DFT results

Q: What does PBEsol give for LaBiAl2O6 in R3?
A: The volume of the unit cell (hexagonal axes) is 325.4 Å³, the number of atoms in the cell is 30 and the volume per atom is 10.85 Å³.

Q: What does r2SCAN+rVV10 give for trigonal In₂ZrCl₆ in P3̄m1, no. 164?
A: The volume of the unit cell (Z = 1) is 242.6 Å³.

Q: What does r2SCAN give for tetragonal Nb₆OsPd in I4/mmm, no. 139?
A: The volume of the unit cell is 271.2 Å³, the number of formula units Z is 2 and the volume per atom is 16.95 Å³.

Task: estimate the PBEsol result for Ru in Cmcm.
Answer: volume of the unit cell (4 atoms) 53.28 Å³

Q: What does HSE06 give for rhombohedral Li₆BN₃ in R3̄m, no. 166?
A: The volume of the unit cell (hexagonal axes) is 283.8 Å³ and the number of formula units Z is 3.

Task: estimate the r2SCAN+rVV10 result for monoclinic Ba₃Ta₂S₈ in P2/m, no. 10.
Answer: volume of the unit cell 978.1 Å³ and number of formula units Z 3

Q: What does r2SCAN give for orthorhombic NpNiB₄ in Cmmm, no. 65?
A: The volume of the unit cell (24 atoms) is 232.3 Å³.

Task: estimate the r2SCAN+rVV10 result for rhombohedral La₂MgBi₂I₂ in R3̄m, no. 166.
Answer: volume of the unit cell (hexagonal axes, Z = 3) 779.9 Å³

Task: estimate the r2SCAN result for orthorhombic HfSnSeS₂ in Pnma, no. 62.
Answer: volume of the unit cell 515.6 Å³, number of atoms in the cell 20 and volume per atom 25.78 Å³

Task: estimate the r2SCANh result for triclinic Ag₃₂O₁₆N₁₅HS₈ in P1, no. 1.
Answer: volume of the unit cell 1086 Å³ and number of atoms in the cell 72

Task: estimate the LDA result for orthorhombic HRhTe₂ in Pmn2₁, no. 31.
Answer: volume of the unit cell (Z = 2) 165.3 Å³

Q: What does rev-vdW-DF2 give for Cs2CdGe3Se8 in P212121?
A: The volume of the unit cell is 1740 Å³, the number of formula units Z is 4 and the volume per atom is 31.07 Å³.

Q: What does PET-OMat-S (machine-learned potential) give for monoclinic MgV₂O₆ in C2/m, no. 12?
A: The volume of the unit cell (Z = 2) is 250.0 Å³ and the volume per atom is 13.89 Å³.

Task: estimate the r2SCAN result for rhombohedral Pb₃Ge₁₂Si in R3m, no. 160.
Answer: volume of the unit cell (hexagonal axes) 1243 Å³ and number of formula units Z 3

Task: estimate the PBEsol result for InP.
Answer: volume of the unit cell 203.5 Å³ and number of formula units Z 4

Task: estimate the r2SCAN result for KTaN2 in R3.
Answer: volume of the unit cell (hexagonal axes) 758.2 Å³ and number of formula units Z 9

Q: What does PET-MAD-S 1.6 (machine-learned potential) give for hexagonal TiO₂ in P6₂22, no. 180?
A: The volume of the unit cell is 177.8 Å³, the number of atoms in the cell is 9 and the volume per atom is 19.75 Å³.

Q: What does PBEsol give for orthorhombic BiAsSe in Pnma, no. 62?
A: The volume of the unit cell (Z = 4) is 301.3 Å³.

Q: What does r2SCAN give for HgPb2TeO6 in Fm-3m?
A: The volume of the unit cell is 579.3 Å³ and the number of formula units Z is 4.

Q: What does SevenNet-l3i5 (machine-learned potential) give for Ba3NiN2O in P4/mmm?
A: The volume of the unit cell is 155.2 Å³ and the number of atoms in the cell is 7.

Q: What does PBEsol+D3 give for monoclinic Cs₂SiGeH₆ in Pm, no. 6?
A: The volume of the unit cell is 195.8 Å³, the number of formula units Z is 1 and the volume per atom is 19.58 Å³.

Task: estimate the PBEsol result for Mn2GeIn in P4/mmm.
Answer: volume of the unit cell (4 atoms) 56.62 Å³ and volume per atom 14.16 Å³

Task: estimate the MACE-MPA-0 (machine-learned potential) result for tetragonal HfW₂N in P4/nmm, no. 129.
Answer: volume of the unit cell (8 atoms) 111.4 Å³

Q: What does optB88-vdW give for In2B2O4SeS in Cm?
A: The volume of the unit cell is 358.4 Å³ and the number of formula units Z is 2.